Q: What does DFT (r2SCAN) give for Au10Ca4In3 (space group No. 64)?
A: The PDOS(E_F) of calcium 3d orbitals per eV per atom of Ca is 0.25, the PDOS(E_F) of gold 5d orbitals per eV per atom of Au is 0.053, the PDOS(E_F) of indium 5s orbitals per eV per atom of In is 0.075 and the PDOS(E_F) of indium 5p orbitals per eV per atom of In is 0.51.

Q: What does HSE12s give for HLuOSe (space group No. 11)?
A: The electron effective mass m* is 1.24 m_0.

Task: estimate the hybrid DFT (HSE06) result for a nearest-neighbor F_O–Vac_Si pair in α-quartz silica (space group No. 154) (remark: F_O–v_Si(-3) may not be converged).
Answer: ε(-2/-3) − E_v 4.87 eV and E_c − ε(-2/-3) 2.92 eV

Q: What does DFT (r2SCAN) give for O26S4Te4Tm4 (space group No. 2)?
A: The average net Bader charge per Tm atom is 2.34 e, the average net Bader charge per Te atom is 2.43 e, the average net Bader charge per S atom is 4.14 e and the average net Bader charge per O atom is -1.37 e.

Q: What does DFT (r2SCAN) give for CuDy2Ge6 (space group No. 38)?
A: The V/N is 19.3 Å³ per atom.

Q: What does phonons alone in PBEsol, with the spins held in order, at 300 K give for MnFe4SiB2 (space group I4/mcm)?
A: The phonon-limited electron mean free path at 300 K is 3.2 nm and the ρ_ph(300 K) is 66.18 μΩ·cm.

Q: What does r2SCAN+U give for CuF6FeNi (space group No. 102)?
A: The F_vib(50 K) is 48 meV per atom, the F_vib(100 K) is 47 meV per atom, the F_vib(200 K) is 35 meV per atom, the F_vib(298 K) is 14 meV per atom, the F_vib(600 K) is -89 meV per atom and the F_vib(1000 K) is -284 meV per atom.

Q: What does r2SCAN with HSE06 band edges give for a Vac_Sb center in Cu3Sb4Tb3 (space group No. 220) (at the defect's most favorable μ limit)?
A: The E_form (E_F at midgap) is 2.58 eV.